formula, symmetry, system, method, density of electronic states g(E) within roughly 0.4 eV on either side of the Fermi level [states/eV per atom]
hexagonal Zr3Ru3Si2Ge, "P-62m, #189", "P-62m site ordering, fraction of unlike pairs = 50%", BEEF-vdW, 0.482
rhombohedral ZrCu3NiGa, "R3m, #160", -, WC, 0.374